DFT results

We ran PBEsol on Al2Hf2Ni3Zn (P-4m2, tetragonal) and found that its conventional cell volume (8 atoms) is 112.8 Å³.
When NbIrCuAl (F-43m) is calculated with PET-OMat-S (machine-learned potential), the conventional cell volume (16 atoms) is 238.6 Å³.
When MgPRu2 (Cmcm, orthorhombic) is calculated with r2SCAN, the conventional cell volume (16 atoms) is 228.2 Å³ and the volume per atom is 14.26 Å³.
When cinnabar mercury telluride (P3121, trigonal) is calculated with PET-OMAD-S (machine-learned potential), the conventional cell volume (6 atoms) is 179.3 Å³.
We ran HSE06 on Al3BP3Sb (P3m1, trigonal) and found that its conventional cell volume is 161.2 Å³ and its number of formula units Z is 1.
When FeO6RuSr2 (Fm-3m, cubic) is calculated with PBE (remark: not the ground state), the conventional cell volume is 490.9 Å³ and the number of formula units Z is 4.
When BaF8Sr2V (P2/m, monoclinic) is calculated with r²SCAN+U, the conventional cell volume (Z = 1) is 190.9 Å³ and the volume per atom is 15.91 Å³.
We ran HSE06+D3 on ZrCl4 (I-42m) and found that its conventional cell volume (10 atoms) is 350.6 Å³ and its volume per atom is 35.06 Å³.
We ran PBE on HoZn2 (Imma, orthorhombic) and found that its conventional cell volume (Z = 4) is 238.0 Å³.
We ran MACE-MPA-0+D3(BJ) (machine-learned potential) on MgSiO3 (R-3c) and found that its conventional cell volume (hexagonal axes) is 317.7 Å³ and its number of formula units Z is 6.
We ran r2SCAN on N4NaO2Re3 (C2/c, monoclinic) and found that its conventional cell volume (40 atoms) is 508.8 Å³.
We ran r2SCAN on BaLi2O2 (I41/amd, tetragonal) and found that its conventional cell volume (Z = 4) is 316.8 Å³ and its volume per atom is 15.84 Å³.